r2SCAN meta-GGA gives Hf3Co4Ge2Si2 [Immm, no. 71] a hafnium 5d density of states at the Fermi energy per eV per hafnium atom of 0.35, a cobalt 3d density of states at the Fermi energy per eV per cobalt atom of 0.61, a germanium 4s density of states at the Fermi energy per eV per germanium atom of 0.009, a germanium 4p density of states at the Fermi energy per eV per germanium atom of 0.13 and a silicon 3p density of states at the Fermi energy per eV per silicon atom of 0.17.
r2SCAN and r2SCAN+rVV10 predicts that SiSeS [Ima2, no. 46] (remark: signs depend on the cell's orientation) has an electro-optic coefficient r42 of -0.45 pm/V, an electro-optic coefficient r23 of -0.25 pm/V, an electro-optic coefficient r33 of 0.16 pm/V, an electro-optic coefficient r13 of 0.04 pm/V and an electro-optic coefficient r51 of -0.02 pm/V.
HISS gives a neutral zinc monovacancy (V_Zn) (site 2 of 2) in Ca4Zn3In [I4/mmm, no. 139] (32-site supercell) a density of states within about 0.4 eV of the Fermi energy of 0.535 states/eV per atom.
r2SCAN meta-GGA predicts that the (0001) surface of PbSb2O6-type SrSb2O6 [P-31m] (ending in half a plane of Sr over 3 O) has a position of filled surface states above the valence band edge of 0.23 eV and an average surface stress (fxx + fyy)/2 (positive in tension) of -1.1 N/m.
r2SCAN meta-GGA gives Ba2Ga(OH)7 [C2/c] a Ga quadrupolar coupling magnitude of 28.4 MHz and a highest Ga NQR frequency of 15.8 MHz.
r2SCAN meta-GGA gives Na3LaTb2S6 [C2/m] a n(La 5d) per atom summed over filled states of 1.8, a n(La 4f) per atom summed over filled states of 0.2, a centroid of the occupied La 4f PDOS (E_VBM = 0) of -0.81 eV, a n(Tb 5d) per atom summed over filled states of 1.8, a n(S 3p) per atom summed over filled states of 4.9 and a centroid of the occupied S 3p PDOS (E_VBM = 0) of -1.31 eV.
r2SCAN+D3(BJ) gives W3ZrS7Te [P3m1, no. 156] (-1.6% biaxial strain parallel to (0001)) a calculated VBM–CBM gap of 0.00 eV.
MACE-MPA-0 (machine-learned potential) gives La2AgC [R-3m, no. 166] a wavenumber of the lowest-lying optical phonon at the Brillouin zone centre (negative if imaginary) of 56.46 1/cm.
HSE06 hybrid DFT gives BeAl2O4 [Pnma] a magnetic moment per atom of 0.00 μ_B/atom.
HSE06 hybrid DFT predicts that ordered Hf0.75Zr0.25S2 [R-3m, no. 166] has a calculated direct band gap of 1.28 eV and a calculated Eg^SOC of 1.20 eV.
DD-RSH-CAM predicts that a nitrogen monovacancy (V_N) in Zn2GaPN4 [I-4, no. 82] (remark: further charges may be stable) has a (+/3+) transition level above the valence band of 0.96 eV, a (+/3+) transition level below the conduction band of 3.50 eV, a (0/+) donor level above the valence band of 2.99 eV, a donor ionization energy (0/+) of 1.47 eV, an acceptor ionization energy (-/0) of 3.59 eV and a (-/0) acceptor level below the conduction band of 0.87 eV.
r2SCAN meta-GGA predicts that MgPt2Cu [P4/mmm] has an enthalpy of formation of -0.58 eV per atom.